Simulation summary

PET-OMAD-S (machine-learned potential) run on In2AlN3 (Fmm2) finished: unit cell volume = 277.2 Å³, number of atoms in the cell = 24
HSE06 run on orthorhombic BiCs3O4 (Imm2) finished: volume of the unit cell = 459.8 Å³, number of atoms in the cell = 16
SevenNet-0 (machine-learned potential) run on D03 Cr3Al (Fm-3m) finished: unit cell volume (16 atoms) = 195.0 Å³
r2SCAN run on triclinic As2Ga6In6PSb9 (P1) finished: volume of the conventional unit cell = 721.2 Å³, number of atoms in the cell = 24, volume per atom = 30.05 Å³
LDA run on wurtzite zinc telluride (P6_3mc) finished: unit cell volume (Z = 2) = 109.4 Å³
r2SCAN run on Tutton salt Cs2Zn(SO4)2·6H2O finished: unit cell volume = 723.5 Å³, number of atoms in the cell = 62
r2SCAN run on monoclinic Au3Cu4In2 (C2/m) finished: unit cell volume = 281.7 Å³, number of atoms in the cell = 18
r2SCAN+D3(BJ)-ATM run on La3As2 (C2/m) finished: unit cell volume = 335.4 Å³, number of formula units Z = 2
HSE06 run on monoclinic lithium metaarsenate (C2/c) finished: volume of the unit cell = 499.2 Å³, number of formula units Z = 8
PBEsol run on trigonal Ca3HfMnO9Ti (P3m1) finished: unit cell volume = 174.5 Å³, number of formula units Z = 1
PBE run on zinc-blende GeSi (F-43m) finished: cell volume V = 176.8 Å³, number of formula units Z = 4, volume per atom = 22.10 Å³
r2SCAN run on SbP3O9 (C2221) finished: cell volume (Z = 4) = 690.6 Å³